DFT results

AlGa$_3$In$_2$P$_6$ (space group #115) by SG4 -> lowest optical phonon at the zone centre (negative if imaginary) 52.29 cm⁻¹
Fe$_5$As (space group #12) by r²SCAN -> electrons per atom (filled shells, Fe 3d) 6.8, band centre from the Fermi level (filled shells, Fe 3d) -2.72 eV, electrons per atom (filled shells, As 4s) 1.7, band centre from the Fermi level (filled shells, As 4s) -12.34 eV, electrons per atom (filled shells, As 4p) 3.9, band centre from the Fermi level (filled shells, As 4p) -5.25 eV
maricite NiNaPO$_4$ (space group #62) by r2SCAN+U and HSE06 -> electronic permittivity 2.96, ionic permittivity 9.75, refractive index 1.72, birefringence 0.005, reflectance below the gap 0.070, electronic polarisability 6.92 Å³ per formula unit
Ti$_3$GeC$_2$ MAX phase (10$\bar{1}$0) surface by the study of adsorption in HSE06+D4 (starting from r2SCAN's structures) -> adsorption energy of OH by HSE06+D4 -1.21 eV, adsorption energy of Cl by HSE06+D4 -1.85 eV, adsorption energy of Cl less that of OH by HSE06+D4 -0.63 eV
ilmenite-type MnZnO$_3$ by r²SCAN -> highest vibration at Γ, without the longitudinal shift 688 cm⁻¹, share of the strongest infrared line in the strength of all 65 %, strength of the strongest infrared line 2961 km/mol per formula unit, strength per volume of all the infrared lines 93.00 km/mol per Å³, frequency of the strongest infrared line 481 cm⁻¹
ZrMgNa$_2$S$_4$ (space group #10) by r²SCAN -> energy above hull 11 meV/atom, cohesive energy 4.37 eV/atom, density 2.99 g/cm³
RhCoCuF$_6$ (space group #7) by HSE -> theoretical band gap 0.12 eV
VNbB$_4$ (space group #191) by r²SCAN -> mean interband ε2 from 800 to 2500 nm 51